Calculated properties

[r²SCAN+U] monoclinic K2CoCl4F2 in C2/m: mean Bader effective charge Q_B of K = 0.89 e, mean Bader effective charge Q_B of Co = 1.54 e, mean Bader effective charge Q_B of Cl = -0.50 e, mean Bader effective charge Q_B of F = -0.65 e
[r²SCAN+U] CoTiWO6 in P-31c, (2-1-14) surface, ending in half a plane of O over O, half a plane of O and CoTiW, from the bulk band edges: surface IP = 8.09 eV
[r²SCAN+rVV10] monoclinic AgBi2GeTe4 in P2/m: electronic density of states at the Fermi level N(E_F) = 0.56 per eV per atom
[r²SCAN+SOC] rhombohedral Zr2Mo2C3 (zirconium molybdenum carbide) in R3m, (11-20) surface plane, t_film = 4.7 Å (remark: doubtful: it includes the strain energy of another functional's geometry): surface energy = 2.51 J/m^2